Simulation summary

| crystal | space group | theory | remark | result |
|---|---|---|---|---|
| rhombohedral La₃MoO₆ | R3̄ | r²SCAN+U+rVV10 | the magnetic order is undecided | net magnetic moment per f.u. 0.00 Bohr magnetons |
| triclinic Ba₄Y₃F₁₇ | P1 | r²SCAN | - | net magnetic moment 0.00 μB per formula unit |
| trigonal In₅BiSe | P3m1 | r²SCAN+rVV10 | - | magnetic moment per formula unit 0.00 μB |
| triclinic NiAlF₆ | P1̄ | r²SCAN+U | - | magnetic moment per formula unit 1.00 μB |
| orthorhombic Mn₂PuO₆ | Pnnm | r²SCAN+U | - | net magnetic moment 10.00 μB/formula unit |
| D022 VPt₃ | I4/mmm | GGA-PBEsol | - | magnetic moment per formula unit 0.46 μB |
| orthorhombic LaTbNi₂Si₄ | Amm2 | r²SCAN | 4f moments left out | net moment per formula unit 0.00 μB |
| monoclinic KMnPdBr₅ | P2₁/m | r²SCAN+U+rVV10 | - | total spin moment 0.00 μB/formula unit |
| hexagonal Mg₂Mn₃O₈ | P6₃mc | HSE | - | total moment μ_tot 9.00 μB per formula unit |
| cubic MnPt₂Li | Fm3̄m | WC | not the ground state | net moment 4.20 μB/formula unit |
| tetragonal Ba₂FeF₆ | I4/mmm | r²SCAN | - | net magnetic moment per f.u. 0.00 Bohr magnetons |
| Ta2CuGeSi2As | P4/nmm | r²SCAN | - | total moment μ_tot 0.00 μB per formula unit |
| trigonal Al₂VS₄ | P3̄m1 | r²SCAN+rVV10 | - | magnetic moment 0.00 μB/formula unit |
| triclinic Ga₂SiO₅ | P1̄ | GGA-PBEsol | - | total magnetic moment 0.00 μB/formula unit |
| orthorhombic Ca₃TeSe₂ | Immm | r²SCAN+rVV10 | - | total spin moment 0.00 μB per formula unit |
| MoFe2Pt3 | P4/mmm | BLYP | other calculations of this phase find no net moment | total magnetic moment 6.52 μB per formula unit |
| Cr3Ir13 | Amm2 | MVS | another spin order may be lower | total spin moment 5.08 μB per formula unit |
| orthorhombic MnHfO₃ | Ibca | r²SCAN+U | - | magnetic moment 0.00 μB/formula unit |
| orthorhombic PTeBr₉ | Ima2 | r²SCAN+D4 | - | net magnetic moment per f.u. 0.00 Bohr magnetons |
| monoclinic Hf₂MnSe₃S₃ | Cm | HISS | another spin order may be lower | total spin moment 3.00 μB/formula unit |
| MnMoCl6 | C2 | r²SCAN | the magnetic order is undecided | net magnetic moment per f.u. 7.00 Bohr magnetons |
| monoclinic Ti₅Sn₂S₁₂ | C2/m | r²SCAN | - | magnetic moment 0.00 μB/formula unit |
| monoclinic Tl₃U₂VSe₆ | C2/m | r²SCAN+rVV10 | - | magnetic moment per formula unit 8.00 μB |
| triclinic C₁₁H₁₉Cl₂FeN₂PS | P1̄ | r²SCAN+rVV10 | - | net moment per formula unit 4.00 μB |
| orthorhombic CuGaO₃ | Ibca | r²SCAN | - | magnetic moment 0.00 μB per formula unit |
| hexagonal Sc₃IrAl₃Si₂ | P6̄2m | GGA-PBE | - | net moment per formula unit 0.00 μB |
| Cu3Co2Ni3 | P-4m2 | GGA-PBE | another spin order may be lower | magnetic moment 4.85 μB per formula unit |
| Cs3Mn3GaAsF9 | P2 | r²SCAN | - | magnetic moment 0.00 μB per formula unit |
| MgCdSi2P4 | I-4 | r²SCAN+rVV10 | - | total magnetic moment per formula unit 0.00 μB |
| rhombohedral AgO₂ | R3̄m | r²SCAN | - | magnetic moment per formula unit 0.00 μB |
| tetragonal Fe₃GaAl₂ | P4/mmm | r²SCAN | doubtful: it relaxed to a cell whose proportions differ from the given one's by over 8%; other calculations of this phase find no net moment | magnetic moment 6.13 μB per formula unit |
| SrPd2Si2 | I4/mmm | r²SCAN | - | net moment per formula unit 0.00 μB |